With r2SCAN meta-GGA, we obtain for Mg8Al [I4/mmm] an E_above_hull of 21 meV atom⁻¹, an atomization energy per atom of 1.90 eV per atom, an electronic density of states at the Fermi level N(E_F) of 0.36 per eV per atom, a band value of the electronic specific heat coefficient of 7.56 mJ/(mol K²) and a crystallographic density D_x of 1.87 g/cm³.
With r2SCAN meta-GGA, we obtain for Sc3PdSi2 [Pnma] an E_above_hull of 66 meV atom⁻¹, an atomization energy per atom of 5.09 eV per atom, an electronic density of states at the Fermi level N(E_F) of 0.48 per eV per atom, a band value of the electronic specific heat coefficient of 6.78 mJ/(mol K²) and a crystallographic density D_x of 4.34 g/cm³.
Calculations on AgPt5Si [P4/mmm] with r2SCAN meta-GGA yield a vibrational entropy at 50 K of 40.6 J/(mol K), a vibrational entropy at 100 K of 110.6 J/(mol K), a vibrational entropy at 200 K of 209.3 J/(mol K), a vibrational entropy at 298 K of 273.7 J/(mol K), a vibrational entropy at 600 K of 392.7 J/(mol K) and a vibrational entropy at 1000 K of 480.9 J/(mol K).
Calculations on SnPdSe2 [R-3m] with PBEsol+DMFT yield a Sommerfeld parameter γ of 6.892 mJ/(mol K²).
Calculations on RuPt3Ba2O12 [R-3m] with r2SCAN meta-GGA yield an E_above_hull of 62 meV atom⁻¹, an atomization energy per atom of 4.67 eV per atom, an electronic density of states at the Fermi level N(E_F) of 0.34 per eV per atom, a band value of the electronic specific heat coefficient of 14.4 mJ/(mol K²), a crystallographic density D_x of 7.69 g/cm³ and an E_form (SOC) of -1.275 eV per atom.
Calculations on Ba2Y2O5 [C2/m] with r2SCAN meta-GGA yield a Cv (T = 50 K) of 41.4 J/(mol K), a Cv (T = 100 K) of 100.8 J/(mol K), a Cv (T = 200 K) of 167.4 J/(mol K), a Cv (T = 298 K) of 194.4 J/(mol K), a Cv (T = 600 K) of 216.0 J/(mol K) and a Cv (T = 1000 K) of 221.4 J/(mol K).
Calculations on SrBa3Li4P4 [C2/m] with DFT (PBEsol) yield a heat capacity at constant pressure (300 K) of 276.1 J/(mol K) and a S at 298.15 K of 384.2 J/(mol K).
Calculations on Au4Cu4Pd3 [Immm] with r2SCAN meta-GGA yield an E_above_hull of 38 meV atom⁻¹, an atomization energy per atom of 3.87 eV per atom, an electronic density of states at the Fermi level N(E_F) of 0.32 per eV per atom, a band value of the electronic specific heat coefficient of 8.2 mJ/(mol K²), a crystallographic density D_x of 13.98 g/cm³ and an E_form (SOC) of -0.102 eV per atom.
With r2SCAN meta-GGA, we obtain for Hf3Sc5N8 [R-3m] an E_above_hull of 0.0 meV atom⁻¹, an atomization energy per atom of 7.00 eV per atom, an electronic density of states at the Fermi level N(E_F) of 0.20 per eV per atom, a band value of the electronic specific heat coefficient of 7.5 mJ/(mol K²), a crystallographic density D_x of 7.92 g/cm³ and an E_form (SOC) of -2.152 eV per atom.
With r2SCAN meta-GGA, we obtain for SnInTi4 [C2/m] an E_above_hull of 41 meV atom⁻¹, an atomization energy per atom of 4.34 eV per atom, an electronic density of states at the Fermi level N(E_F) of 0.64 per eV per atom, a band value of the electronic specific heat coefficient of 9.12 mJ/(mol K²), a crystallographic density D_x of 6.43 g/cm³ and an E_form (SOC) of -0.277 eV per atom.
With r2SCAN meta-GGA, we obtain for TaHfB3 [Cmcm] an E_above_hull of 18 meV atom⁻¹, an atomization energy per atom of 7.56 eV per atom, an electronic density of states at the Fermi level N(E_F) of 0.14 per eV per atom, a band value of the electronic specific heat coefficient of 1.60 mJ/(mol K²), a crystallographic density D_x of 12.51 g/cm³ and an E_form (SOC) of -0.981 eV per atom.
Calculations on TiCoPtAl [P4222] with PBEsol+DMFT yield a Sommerfeld parameter γ of 13.268 mJ/(mol K²).
Calculations on Ta8Nb5 [P-1] with r2SCAN meta-GGA yield an E_above_hull of 1 meV atom⁻¹, an atomization energy per atom of 7.38 eV per atom, an electronic density of states at the Fermi level N(E_F) of 1.23 per eV per atom, a band value of the electronic specific heat coefficient of 37.8 mJ/(mol K²), a crystallographic density D_x of 13.55 g/cm³ and an E_form (SOC) of -0.010 eV per atom.
With PBEsol+DMFT, we obtain for PtNi2Ga [P4/mmm] a Sommerfeld parameter γ of 22.668 mJ/(mol K²).
Calculations on CrMoV2 [P4/mmm] with r2SCAN meta-GGA yield an E_above_hull of 43 meV atom⁻¹, an atomization energy per atom of 4.65 eV per atom, an electronic density of states at the Fermi level N(E_F) of 0.73 per eV per atom, a band value of the electronic specific heat coefficient of 6.92 mJ/(mol K²) and a crystallographic density D_x of 7.63 g/cm³.
With r2SCAN meta-GGA, we obtain for ScNp3U2P6 [C2/m] an E_above_hull of 14 meV atom⁻¹, an atomization energy per atom of 5.52 eV per atom, an electronic density of states at the Fermi level N(E_F) of 0.52 per eV per atom, a band value of the electronic specific heat coefficient of 14.5 mJ/(mol K²), a crystallographic density D_x of 8.58 g/cm³ and an E_form (SOC) of -1.475 eV per atom.
With r2SCAN+rVV10, we obtain for Tl2KRb3Cl6 [C2/m] a Cv (T = 50 K) of 172 J/(mol K), a Cv (T = 100 K) of 253 J/(mol K), a Cv (T = 200 K) of 287 J/(mol K), a Cv (T = 298 K) of 293 J/(mol K), a Cv (T = 600 K) of 298 J/(mol K) and a Cv (T = 1000 K) of 299 J/(mol K).
With r2SCAN meta-GGA, we obtain for AgHfY2 [P4/mmm] an E_above_hull of 120 meV atom⁻¹, an atomization energy per atom of 4.41 eV per atom, an electronic density of states at the Fermi level N(E_F) of 0.91 per eV per atom, a band value of the electronic specific heat coefficient of 8.60 mJ/(mol K²), a crystallographic density D_x of 7.64 g/cm³ and an E_form (SOC) of -0.049 eV per atom.
Calculations on Ni3In with Zn on 2 of 18 Ni sites with r2SCAN meta-GGA yield a relative formation volume ΔV_f/V_elements of -13.0 %, a formation enthalpy of -0.0882 eV/atom and an energy relative to competing phases of 0.065 eV/atom.
With r2SCAN meta-GGA, we obtain for SrPtAuIn [R3m] an E_above_hull of 85 meV atom⁻¹, an atomization energy per atom of 4.04 eV per atom, an electronic density of states at the Fermi level N(E_F) of 0.43 per eV per atom, a band value of the electronic specific heat coefficient of 4.04 mJ/(mol K²), a crystallographic density D_x of 10.01 g/cm³ and an E_form (SOC) of -0.700 eV per atom.
Calculations on ZrBa6O8 [Fm-3m] with r2SCAN, harmonic, at constant volume yield a harmonic phonon specific heat C_ph at 298 K using the r2SCAN functional of 336 J/(mol K).
With r2SCAN meta-GGA, we obtain for AlZn16Ca2 [R3m] an E_above_hull of 16 meV atom⁻¹, an atomization energy per atom of 1.86 eV per atom, an electronic density of states at the Fermi level N(E_F) of 0.23 per eV per atom, a band value of the electronic specific heat coefficient of 10.3 mJ/(mol K²) and a crystallographic density D_x of 6.35 g/cm³.
Calculations on Ta2TiSi6 [C222] with r2SCAN meta-GGA yield an E_above_hull of 0.0 meV atom⁻¹, an atomization energy per atom of 5.90 eV per atom, an electronic density of states at the Fermi level N(E_F) of 0.21 per eV per atom, a band value of the electronic specific heat coefficient of 4.41 mJ/(mol K²), a crystallographic density D_x of 7.48 g/cm³ and an E_form (SOC) of -0.495 eV per atom.
Calculations on V3S4 [C2/m] with r2SCAN meta-GGA yield a heat capacity at constant pressure (T = 300 K) of 156.1 J/(mol K), a heat capacity per unit mass at 300 K of 0.555 J/(g K) and an electronic heat capacity of 0.7 J/(mol K).
With r2SCAN meta-GGA, we obtain for VMo7 [R-3m] an E_above_hull of 1 meV atom⁻¹, an atomization energy per atom of 5.57 eV per atom, an electronic density of states at the Fermi level N(E_F) of 0.49 per eV per atom, a band value of the electronic specific heat coefficient of 9.20 mJ/(mol K²) and a crystallographic density D_x of 9.79 g/cm³.
With r2SCAN+rVV10, we obtain for C10H6Cl6N2Zn [P-4b2] a Cv (T = 50 K) of 85 J/(mol K), a Cv (T = 100 K) of 162 J/(mol K), a Cv (T = 200 K) of 252 J/(mol K), a Cv (T = 298 K) of 315 J/(mol K), a Cv (T = 600 K) of 447 J/(mol K) and a Cv (T = 1000 K) of 528 J/(mol K).
With PBEsol+DMFT, we obtain for FeTa2Si2 [P4/mbm] a Sommerfeld parameter γ of 2.055 mJ/(mol K²).
With PBEsol+DMFT, we obtain for Sn2Co2Au [Pmma] (with the lattice vectors of CuCo2Sn2) a Sommerfeld parameter γ of 12.745 mJ/(mol K²).
Calculations on RbInSe2O6 [Pnma] with r2SCAN meta-GGA yield a Cv (T = 50 K) of 58 J/(mol K), a Cv (T = 100 K) of 108 J/(mol K), a Cv (T = 200 K) of 164 J/(mol K), a Cv (T = 298 K) of 195 J/(mol K), a Cv (T = 600 K) of 231 J/(mol K) and a Cv (T = 1000 K) of 242 J/(mol K).
Calculations on Pd8PtAs2 [C2/m] with r2SCAN meta-GGA yield an E_above_hull of 52 meV atom⁻¹, an atomization energy per atom of 4.25 eV per atom, an electronic density of states at the Fermi level N(E_F) of 0.59 per eV per atom, a band value of the electronic specific heat coefficient of 15.4 mJ/(mol K²), a crystallographic density D_x of 11.81 g/cm³ and an E_form (SOC) of -0.230 eV per atom.
Calculations on Ga3Pt2Ca2Ge [Cm] with r2SCAN meta-GGA yield an E_above_hull of 21 meV atom⁻¹, an atomization energy per atom of 4.32 eV per atom, an electronic density of states at the Fermi level N(E_F) of 0.34 per eV per atom, a band value of the electronic specific heat coefficient of 6.48 mJ/(mol K²), a crystallographic density D_x of 8.28 g/cm³ and an E_form (SOC) of -0.823 eV per atom.
With r2SCAN+rVV10, we obtain for RbMgInBi2 [I-4m2] an E_above_hull of 0.0 meV atom⁻¹, an atomization energy per atom of 2.51 eV per atom, an electronic density of states at the Fermi level N(E_F) of 0.007 per eV per atom, a band value of the electronic specific heat coefficient of 0.080 mJ/(mol K²), a crystallographic density D_x of 6.24 g/cm³ and an E_form (SOC) of -0.418 eV per atom.